Calculated properties

A Sb antisite on the Pd site in LaPdSbO6 (P312) was studied in r2SCAN with HSE06 band edges (remark: further charges may be stable), where its photoluminescence linewidth at 300 K for recombination of a valence-band hole with the defect in charge state 0 equals 0.62 eV.
Within r2SCAN+rVV10, the 119Sn Mössbauer parameters of cesium potassium tin bromide CsK2Sn2Br7 (Imm2) is found to have a chemical isomer shift of tin relative to SnO2 or CaSnO3 of 3.82 mm/s, a nuclear quadrupole splitting of Sn of 0.87 mm/s, a tin electric field gradient (V_zz) of -9.74 ×10²¹ V/m² and an EFG asymmetry parameter η at the Sn site of 0.67.
Within DFT (r2SCAN), Zr2MoNi (P4/mmm) is found to have a theoretical band gap of 0.00 eV.
the barium nickel iridium silicide Ba2NiIrSi2 (P-4m2) was studied in r2SCAN+rVV10, where its Ba 5d partial density of states at the Fermi level per eV per Ba atom equals 0.46, its Ni 3d partial density of states at the Fermi level per eV per Ni atom equals 0.51, its Ir 5d partial density of states at the Fermi level per eV per Ir atom equals 0.40 and its Si 3p partial density of states at the Fermi level per eV per Si atom equals 0.24.
Within RPBE, a (001)-oriented surface of Nb-Co-Al compound NbCoAl (Cmcm) (remark: on the Nb side of (001), next to Al and Nb) is found to have a DFT-RPBE N2 dissociation barrier relative to the adsorbed molecule of 0.66 eV.
Within hybrid DFT (HSE06), a pair made of C substituting for O and an O-site vacancy in monoclinic HfO2 (remark: C_O–v_O(+6) may not be converged) is found to have a (6+/4+) charge transition level above the VBM of 2.35 eV and a (6+/4+) charge transition level below the CBM of 3.33 eV.
Within r2SCAN+DMFT at 600 K with a fixed double counting, the Ti-Sn compound Ti5Sn (Cmmm) (double counting: fixed, bands: r2scan, kelvin: 600) is found to have a DMFT magnetic-ion character of the band-edge states (lesser of the two edge values, 0 if there is no gap or a broad band defines it) of 0.00 %.
Within DFT (r2SCAN), the yttrium zinc arsenide YZn3As3 (Pnma) is found to have an energy above the convex hull of 56 meV/atom, a cohesive energy of 3.07 eV per atom and a mass density of 5.97 g/cm^3.
Within rVV10, Cr2SiO4 (Fddd) is found to have a theoretical band gap of 1.75 eV.
Within DFT (r2SCAN), the Tm-Ag-Sn compound TmAgSn (P6_3mc) is found to have a superconducting transition temperature for μ* = 0.10 without 4f moments of 0.00 K and a superconducting transition temperature for μ* = 0.16 without 4f moments of 0.00 K.
Ba4Ta2WO12 (R3m) was studied in DFT (r2SCAN), where its shortest W–O bond length equals 1.81 Å, its shortest Ta–O bond length equals 1.86 Å and its shortest Ba–O bond length equals 2.72 Å.
BiScO4 (I41md) was studied in hybrid DFT (HSE06), where its theoretical band gap equals 1.36 eV.
Y4Te3SeS3 (C2) was studied in AK13, where its mean clamped-ion dielectric constant equals 6.721 and its isotropically averaged refractive index n(λ → ∞) equals 2.593.
Within DFT (r2SCAN), LaPtCuGa2 (P4/nmm) is found to have an E_form of -0.75 eV per atom.
Within hybrid DFT (HSE06), Ba2TaAs3 (Cmce) is found to have a theoretical band gap of 0.57 eV.
Within r2SCAN with HSE06 band edges, O vacancy in Sr5Ga6O14 (P21/c) (site 4e at 0.1 0.18 0.84, in the growth that favours it most) (remark: further charges may be stable) is found to have an E_form (E_F at midgap) of 0.46 eV.
Tc2SeS3 (P-1) was studied in r2SCAN+rVV10, where its shortest Tc–S bond length equals 2.28 Å and its shortest Tc–Se bond length equals 2.57 Å.
Within r2SCAN+rVV10, Ba2MgAsP (Cmc21) is found to have an E_form of -1.24 eV per atom.
the Y-Ir-Pb compound Y5Ir2Pb (I4/mcm) was studied in DFT (r2SCAN), where its C11 equals 99.3 GPa, its C12 equals 54.8 GPa, its C13 equals 52.3 GPa, its C33 equals 72.6 GPa, its C44 equals 25.4 GPa and its C66 equals 26.9 GPa.
Within r2SCAN+rVV10 with HSE06 band edges, the orthorhombic LaYO3 (100)/mullite-type Bi2Al4O9 (100) heterojunction is found to have a valence-band edge of the film above that of the substrate of 0.0296 eV and a conduction-band edge of the film above that of the substrate of 2.53 eV.
Within DFT (r2SCAN), the potassium thallium tantalum oxide KTl2TaO4 (Cm) (ε_biax = -0.5% in the (001) plane) is found to have an average volume per atom of 21.1 Å³/atom.
Within DFT (r2SCAN), the lithium gadolinium chloride LiGdCl4 (I4_1/a) is found to have a net magnetic moment μ of 1.17 μB per atom.
N-type carriers in thallium tin fluoride Tl2SnF6 (P-3m1) was studied in r2SCAN + spin-orbit coupling, where its 600 K Seebeck coefficient when doped to 1e+18 carriers per cubic centimeter equals -583 uV/K, its 600 K Seebeck coefficient when doped to 1e+19 carriers per cubic centimeter equals -386 uV/K, its 600 K Seebeck coefficient when doped to 1e+20 carriers per cubic centimeter equals -198 uV/K and its 600 K Seebeck coefficient when doped to 1e+21 carriers per cubic centimeter equals -68 uV/K.
Within r2SCAN+rVV10, the dysprosium zirconium phosphide DyZrP2 (R-3m) (partner: Al(111), face: (0 0 1)) is found to have an interfacial adhesion work W_adh with Al(111) at the r²SCAN+rVV10 level of 1.47 J/m².
the Ba-Sr compound Ba3Sr (Cmcm) was studied in DFT (r2SCAN), where its compression modulus equals 9 GPa.
Within DFT (r2SCAN), C substituting for P in strontium palladium phosphide SrPd3P (Pm) (1/6 substitution) is found to have a substitution energy E_sub of 3.28 eV.
Within DFT (r2SCAN), Cs2H6TeO6Cl2 (P2_1/c) is found to have a chlorine electric field gradient (V_zz) of -1.96 ×10²¹ V/m², an EFG asymmetry parameter η at the Cl site of 0.61, an abs(C_Q) for Cl of 3.88 MHz and a highest-frequency Cl NQR line of 2.05 MHz.
Within rVV10, H2HgF4 (C2/m) (6 GPa) is found to have an average volume per atom of 10.3 Å³/atom.
Sc3InN4 (Pm-3m) (-1% biaxial strain in the (001) plane) was studied in DFT (PBEsol), where its softest optical mode frequency at q = 0 (negative if unstable) equals 154.9 cm-1.
Within DFT (r2SCAN), the Ca-Ni-Ir-Ga compound CaNiIr2Ga4 (R-3m) is found to have a position of the reflectivity dip of 740 nm and a dip reflectivity R_dip of 56 %.
Within r2SCAN+rVV10, CsRbMgCd2Te4 (Ima2) is found to have an E_form of -0.96 eV per atom.
CaLa2MgCo (P4/mmm) was studied in DFT (r2SCAN), where its volume-normalised absorption cross-section of a small spherical particle in water over 400–700 nm equals 23 μm²/μm³ and its volume-normalised absorption cross-section of a small spherical particle in water over 700–1350 nm equals 6.0 μm²/μm³.